{"compound": "CuMgO2", "space_group": "Cmme", "method": "r2SCAN meta-GGA", "energy above the convex hull [meV/atom]": 38, "atomization energy per atom [eV/atom]": 4.66, "D_calc [g/cm^3]": 5.28}